Q: What does r2SCAN+rVV10 and r2SCAN give for GaS (R-3m)?
A: The Fröhlich coupling constant α for electrons is 0.645, the binding energy of the electron polaron is 28 meV, the m*$_{pol}$ (electron) is 0.60 mₑ, the hole Fröhlich parameter α$_{h}$ is 0.766, the E$_{bind}$ of the hole polaron is 34 meV and the effective mass of the hole polaron is 0.61 mₑ.

Task: estimate the r2SCAN result for Ba$_{2}$LaBiO$_{6}$ (R$\bar{3}$).
Answer: Fröhlich coupling constant α for electrons 2.39, binding energy of the electron polaron 120 meV, m*$_{pol}$ (electron) 0.87 mₑ and mean LO phonon frequency ω$_{LO}$ 49 meV

Q: What does r2SCAN give for CaCuScSe$_{3}$ (P2$_{1}$/m)?
A: The Fröhlich coupling constant α for electrons is 1.26, the binding energy of the electron polaron is 39 meV, the m*$_{pol}$ (electron) is 0.71 mₑ, the hole Fröhlich parameter α$_{h}$ is 1.70, the E$_{bind}$ of the hole polaron is 53 meV and the effective mass of the hole polaron is 1.3 mₑ.

Q: What does r2SCAN give for CaIn$_{2}$O$_{4}$ (Cmcm)?
A: The Fröhlich coupling constant α for electrons is 1.50, the binding energy of the electron polaron is 86 meV, the m*$_{pol}$ (electron) is 0.35 mₑ and the mean LO phonon frequency ω$_{LO}$ is 56 meV.

Task: estimate the r2SCAN result for Y3IrO6 (R-3).
Answer: Fröhlich coupling constant α for electrons 4.28, binding energy of the electron polaron 274 meV, hole Fröhlich parameter α$_{h}$ 5.40, E$_{bind}$ of the hole polaron 353 meV and mean LO phonon frequency ω$_{LO}$ 60 meV

Q: What does r2SCAN give for BaY$_{2}$ZnO$_{5}$ (Pnma)?
A: The Fröhlich coupling constant α for electrons is 3.04, the binding energy of the electron polaron is 191 meV, the hole Fröhlich parameter α$_{h}$ is 3.32, the E$_{bind}$ of the hole polaron is 208 meV and the mean LO phonon frequency ω$_{LO}$ is 60 meV.

Task: estimate the r2SCAN result for SrGeOS$_{2}$ (P2$_{1}$2$_{1}$2$_{1}$).
Answer: Fröhlich coupling constant α for electrons 2.23, binding energy of the electron polaron 69 meV, m*$_{pol}$ (electron) 0.67 mₑ, hole Fröhlich parameter α$_{h}$ 4.09, E$_{bind}$ of the hole polaron 129 meV and mean LO phonon frequency ω$_{LO}$ 30 meV

Q: What does r2SCAN give for Zn$_{2}$GeF$_{8}$ (C2/m)?
A: The Fröhlich coupling constant α for electrons is 3.99, the binding energy of the electron polaron is 186 meV, the m*$_{pol}$ (electron) is 1.2 mₑ and the mean LO phonon frequency ω$_{LO}$ is 44 meV.

Task: estimate the r2SCAN+rVV10 and r2SCAN result for Ba$_{2}$HfS$_{4}$ (I4/mmm).
Answer: Fröhlich coupling constant α for electrons 1.58, binding energy of the electron polaron 54 meV, m*$_{pol}$ (electron) 0.46 mₑ, hole Fröhlich parameter α$_{h}$ 2.79, E$_{bind}$ of the hole polaron 96 meV and effective mass of the hole polaron 2.0 mₑ

Q: What does r2SCAN give for podlesnoite (BaCa$_{2}$(CO$_{3}$)$_{2}$F$_{2}$)?
A: The Fröhlich coupling constant α for electrons is 6.23, the hole Fröhlich parameter α$_{h}$ is 10.9 and the mean LO phonon frequency ω$_{LO}$ is 46 meV.

Task: estimate the r2SCAN result for K$_{2}$TeO$_{3}$ (P$\bar{3}$).
Answer: Fröhlich coupling constant α for electrons 4.93, binding energy of the electron polaron 178 meV, m*$_{pol}$ (electron) 4.5 mₑ, hole Fröhlich parameter α$_{h}$ 7.57 and mean LO phonon frequency ω$_{LO}$ 33 meV

Task: estimate the r2SCAN result for BaZnCr2O8 (R-3).
Answer: Fröhlich coupling constant α for electrons 8.26, hole Fröhlich parameter α$_{h}$ 7.04 and mean LO phonon frequency ω$_{LO}$ 38 meV